Calculated properties

Formula & Space group & System & Method & Result \\
\hline
tetragonal Pd-Cu-Be compound PdCu$_3$Be$_2$ & P4/mmm & - & r2SCAN meta-GGA & density 8.11 g/cm³; energy above competing phases 27 meV/atom; cohesive energy 4.10 eV/atom; states at Fermi level 0.29 per eV per atom \\
KAuS & Cmcm & - & r2SCAN+rVV10 & lowest optical vibration at Γ 52 cm⁻¹; highest vibration at Γ, with the longitudinal shift 348 cm⁻¹ \\
tetragonal indium gallium antimonide InGa$_2$Sb$_3$ & I-4m2 & - & PET-OMAD-S (machine-learned potential) & shear modulus (Hill average) 22.87 GPa; Young's modulus (Hill average) 58.66 GPa; elastic constant C11 81.62 GPa; elastic constant C12 18.24 GPa; elastic constant C13 34.74 GPa; elastic constant C33 66.06 GPa \\
orthorhombic cesium copper selenide CsCu$_{12}$Se$_{12}$ & Fmmm & - & r2SCAN+rVV10 & volume 22.5 Å³/atom \\
rhombohedral Na$_2$TeI$_6$ & R-3 & - & HSE06 hybrid DFT & theoretical band gap 2.57 eV \\
hexagonal tantalum molybdenum nitride TaMo$_3$N$_4$ & P-6m2 & - & DFT (PBE) & theoretical band gap 0.00 eV \\
LuAsOI & P-3m1 & - & rev-vdW-DF2 & net moment 0.00 μB/atom \\
tetragonal Sr$_2$ZnSi$_2$O$_7$ (strontium zinc silicate) & P-42$_1$m & (221)-oriented surface & r2SCAN meta-GGA & surface energy 1.19 J/m2 \\